Pd2AsTe (space group #187) was studied in PET-MAD-S 1.6 (machine-learned potential) (remark: doubtful: it relaxed to a cell whose proportions differ from the given one's by over 8%), where its volume of the unit cell equals 79.19 Å³ and its number of formula units Z equals 1.
Within PET-OMAD-S (machine-learned potential), NbVSi (space group #156) is found to have a volume of the unit cell of 46.70 Å³ and a number of atoms in the cell of 3.
Within GGA-PBEsol, Sn4GeSi3 (space group Pmm2) is found to have a volume of the unit cell of 217.9 Å³ and a number of formula units Z of 1.
Within GGA-PBE, SmCo2Sn2 (space group #129) is found to have a volume of the unit cell (10 atoms) of 197.3 Å³ and a volume per atom of 19.73 Å³.
Cd4Se3S (space group Pmn21) was studied in r2SCAN+rVV10, where its volume of the unit cell equals 440.5 Å³ and its number of formula units Z equals 2.
CrCu3 (space group #59) was studied in PET-OMat-S (machine-learned potential), where its volume of the unit cell equals 100.5 Å³, its number of formula units Z equals 2 and its volume per atom equals 12.56 Å³.
Within r²SCAN, BaAg (space group #63) is found to have a volume of the unit cell (8 atoms) of 291.5 Å³.
InGa2N2Sb (space group #1) was studied in GGA-PBEsol (remark: doubtful: it relaxed to a cell whose proportions differ from the given one's by over 8%), where its volume of the unit cell equals 102.7 Å³ and its number of atoms in the cell equals 6.
Within SevenNet-l3i5 (machine-learned potential), ScPt6Zn (space group #123) is found to have a volume of the unit cell of 125.9 Å³ and a number of atoms in the cell of 8.
HgCd2Te3 (space group #156) was studied in r²SCAN, where its volume of the unit cell (Z = 1) equals 212.0 Å³.
Within HSE, calcium silicofluoride (space group #148) is found to have a volume of the unit cell (hexagonal axes, 24 atoms) of 363.1 Å³.
LiInV2O6 (space group P4/mmm) was studied in PET-OMat-S (machine-learned potential), where its volume of the unit cell equals 112.5 Å³, its number of formula units Z equals 1 and its volume per atom equals 11.25 Å³.
Cd3SeTe2 (space group P63mc) was studied in PET-OMAD-S+D3(BJ) (machine-learned potential), where its volume of the unit cell (Z = 2) equals 372.1 Å³.
Within r²SCAN, SrP2Se6 (space group #65) is found to have a volume of the unit cell (18 atoms) of 547.0 Å³.
BaLuF5 (space group #123) was studied in r²SCAN, where its volume of the unit cell (Z = 1) equals 96.18 Å³.
Within r²SCAN, U4HfN5 (space group #139) is found to have a volume of the unit cell (Z = 2) of 279.8 Å³.
Within TM, Mg2NiAu3 (space group #166) is found to have a volume of the unit cell (hexagonal axes) of 309.9 Å³ and a number of formula units Z of 3.
Within PET-OMAD-S (machine-learned potential), BAl3Sb2As2 (space group #38) is found to have a volume of the unit cell (Z = 2) of 369.8 Å³.
NbNi2 (space group #139) was studied in r²SCAN, where its volume of the unit cell (Z = 2) equals 77.94 Å³.
DyNbO4 (space group C2/c) was studied in MACE-MPA-0 (machine-learned potential), where its volume of the unit cell equals 306.7 Å³ and its number of atoms in the cell equals 24.
Within r²SCAN, Ag3PdGaO4 (space group #11) is found to have a volume of the unit cell (18 atoms) of 238.0 Å³.
scandium monogermanide (space group #63) was studied in GGA-PBEsol, where its volume of the unit cell (Z = 4) equals 148.6 Å³.
MoCrSe6 (space group #6) was studied in rVV10, where its volume of the unit cell (8 atoms) equals 232.9 Å³.
KPd2GaSe4 (space group #129) was studied in HSE, where its volume of the unit cell equals 377.4 Å³ and its number of atoms in the cell equals 16.